compound, symmetry, theory, smallest direct QP gap between same-spin bands from one-shot GW on HSE06 [eV], exchange splitting of the conduction band minimum from G0W0 on top of HSE06 [eV], G0W0 quasiparticle band gap with an HSE06 starting point [eV], energy separation between spin-up and spin-down valence band maxima from one-shot GW on HSE06 [eV]
nickel metasilicate (NiSiO3), "C2/c, no. 15", G₀W₀@HSE06, 6.69, 0.00, 6.68, 0.00
copper sesquioxide (Cu2O3), "R-3c, no. 167", G₀W₀@HSE06, 2.38, 0.00, 2.31, 0.00